Compound & Symmetry & System & Theory & Result \\
\hline
Ni$_{2}$CoMo & - & (001)-oriented film, thickness ≈ 8 Å, indexed as {0001} in the underlying hexagonal cell, Ir substituted for the outermost Co & PBEsol & average nearest-neighbor distance 2.465 angstrom; geometric thickness (center to center of the outermost atoms) 6.360 angstrom; nearest-neighbor distance between a substituted site and the rest of the film 2.478 angstrom \\
CoIrLaO$_{6}$ & P312 & (11$\bar{2}$0) slab, film thickness 7.6 Å & r2SCAN & average nearest-neighbor distance 1.883 angstrom; slab thickness between the outermost nuclei 7.255 angstrom; minimum distance between any two atoms 1.679 angstrom \\
sulfur trioxide (SO$_{3}$) & P2$_{1}$/c & +6.75% [001]/[010] shear strain & r2SCAN+D3(BJ) & average nearest-neighbor distance 1.458 angstrom; min. O–1NN distance 1.401 angstrom; longest center-to-vertex distance in the O coordination polyhedron 1.631 angstrom \\
ScZnAsO & R-3m & on the lattice of YZnAsO & HSE06 & average nearest-neighbor distance 2.222 angstrom; mean distance d$_{avg}$ of the 4 nearest atoms from the Sc site 2.248 angstrom \\
Sn$_{4}$AuPd$_{2}$ & C2/m & (1 1 0) slab, film thickness 7.5 Å & r2SCAN & average nearest-neighbor distance 2.675 angstrom; slab thickness between the outermost nuclei 5.890 angstrom; minimum distance between any two atoms 2.620 angstrom \\
ordered Ta$_{0.75}$Nb$_{0.25}$Ru & I4/mmm & +1.6% strain along [110], no Poisson relaxation & r2SCAN & average nearest-neighbor distance 2.725 angstrom; min. Ta–1NN distance 2.686 angstrom; longest center-to-vertex distance in the Ta coordination polyhedron 3.411 angstrom \\
MnRbCs$_{2}$O$_{4}$ & Imm2 & (1 0 0) slab, film thickness 9.4 Å & HSE06 & average nearest-neighbor distance 2.106 angstrom; slab thickness between the outermost nuclei 8.800 angstrom; minimum distance between any two atoms 1.650 angstrom \\
PtCuF$_{6}$ & R$\bar{3}$ & +2% strain along [0001], no Poisson relaxation & r2SCAN & average nearest-neighbor distance 1.960 angstrom; min. Pt–1NN distance 1.955 angstrom; longest center-to-vertex distance in the Pt coordination polyhedron 1.955 angstrom \\
Rh3CuZn2 & Cmmm & (010) surface, 12.6 Å film & r2SCAN & average nearest-neighbor distance 2.558 angstrom; slab thickness between the outermost nuclei 10.79 angstrom; minimum distance between any two atoms 2.536 angstrom \\
Sn$_{4}$YSr & I$\bar{4}$m2 & - & r2SCAN & average nearest-neighbor distance 3.030 angstrom; a-axis lattice constant 4.352 angstrom; unit-cell edge length c 19.40 angstrom; mean distance d$_{avg}$ of the 3 nearest atoms from the Sn site 2.900 angstrom \\
GST124 (GeSb$_{2}$Te$_{4}$) & R3m & +0.75% [1$\bar{1}$00]/[0001] shear strain & r2SCAN+rVV10 & average nearest-neighbor distance 2.962 angstrom; min. Ge–1NN distance 2.813 angstrom; longest center-to-vertex distance in the Ge coordination polyhedron 2.814 angstrom \\
SnInNiPd & P4mm & constrained to the PdNiInBi lattice & r2SCAN & average nearest-neighbor distance 2.676 angstrom; mean distance d$_{avg}$ of the 6 nearest atoms from the Sn site 2.779 angstrom \\
α-zinc pyrovanadate & - & -1.5% strain along [001], no Poisson relaxation & r2SCAN & average nearest-neighbor distance 1.738 angstrom; min. Zn–1NN distance 1.934 angstrom; longest center-to-vertex distance in the Zn coordination polyhedron 2.072 angstrom \\
Ba2CuAuO4 & P4/mmm & -3% biaxial strain in the (100) plane, other dimensions held & PBEsol & average nearest-neighbor distance 2.102 angstrom; min. Cu–1NN distance 1.843 angstrom; longest center-to-vertex distance in the Cu coordination polyhedron 1.900 angstrom \\
Al$_{4}$FeSc$_{2}$Ge$_{2}$ & I4/mmm & (0 0 1) slab, film thickness 9.4 Å & r2SCAN & average nearest-neighbor distance 2.581 angstrom; slab thickness between the outermost nuclei 6.607 angstrom; minimum distance between any two atoms 2.376 angstrom \\
PbZrSr$_{2}$O$_{6}$ & I4/m & constrained to the Sr$_{2}$ZrRuO$_{6}$ lattice & r2SCAN & average nearest-neighbor distance 2.123 angstrom; mean distance d$_{avg}$ of the 6 nearest atoms from the Pb site 2.087 angstrom \\
CaCo$_{2}$SiGa & I4mm & constrained to the CaCo$_{2}$SiSb lattice & r2SCAN & average nearest-neighbor distance 2.456 angstrom; mean distance d$_{avg}$ of the 4 nearest atoms from the Ga site 2.364 angstrom \\
Al$_{6}$N$_{2}$P$_{3}$As & P3m1 & (0001) biaxial strain, ε$_{∥}$ = +2%, ε$_{⊥}$ = 0 & r2SCAN & average nearest-neighbor distance 2.156 angstrom; min. Al–1NN distance 1.884 angstrom; longest center-to-vertex distance in the Al coordination polyhedron 2.467 angstrom \\